Calculations on a F atom occupying an O lattice site in gamma-LiBO₂ (growth conditions giving the lowest defect formation energy) with r2SCAN with HSE06 band edges (remark: further charges may be stable) yield a formation energy (E_F = E_g/2) of 1.70 eV.
Calculations on Ca₃La₃Pt₄ [Amm2] with r2SCAN yield a bulk modulus B_0 of 65 GPa.
Calculations on Sr2MgNpO6 [P21/c] with r2SCAN+U yield a computed E_gap of 3.14 eV.
With r2SCAN, we obtain for FePd2 [Cmcm] (no spin) a ρ of 11.09 g cm⁻³, a cohesion energy of 3.75 eV/atom and a density of states at the Fermi level of 2.545 per eV per atom.
With r2SCAN+U, we obtain for ZnMn₁₅O₄F₂₄ [Cm] a ρ of 4.45 g cm⁻³ and a ΔE vs. competing phases of 17 meV per atom.
Calculations on K₂HgBr₂Cl₂ [Pbam] with r2SCAN+rVV10 yield an absolute value of eQV_zz/h at the bromine nucleus of 102 MHz, a frequency of the uppermost Br NQR line of 52.6 MHz, an electric field gradient (EFG) V_zz at chlorine nuclei of 11.0 ×10²¹ V/m², an electric field gradient asymmetry η at the chlorine nucleus of 0.06, an absolute value of eQV_zz/h at the chlorine nucleus of 21.8 MHz and a frequency of the uppermost Cl NQR line of 10.9 MHz.
With r2SCAN+rVV10, we obtain for a bilayer with WTe₂ on top of MoSeS an interface binding energy of 17.61 meV/Å², a vdW gap width of 3.614 Å and an interface dipole (ID) of -0.143 eV.
Calculations on Mn₂VS₄ [P-1] with r2SCAN yield an average phonon frequency of 221 cm^-1, a Debye temperature from the first moment of the phonon density of states of 425 K, a max. phononic bandgap width of 0 cm^-1, a ZPVE of 41.2 meV per atom and an isochoric specific heat capacity (298 K) of 0.543 kJ/(kg K).